ZrSn3S8 (P-3m1) by r2SCAN+D3(BJ) -> unit cell volume 276.1 Å³, number of formula units Z 1, volume per atom 23.01 Å³
Cs2InBr5 (#62) by r2SCAN+rVV10 -> unit cell volume 1158 Å³, number of formula units Z 4
indium phosphide (InP) (#166) by GFN1-xTB (tight binding) -> unit cell volume (hexagonal axes, 12 atoms) 332.0 Å³, volume per atom 27.67 Å³
LiNiFeF5 (#15) by r2SCAN+U -> unit cell volume (32 atoms) 414.1 Å³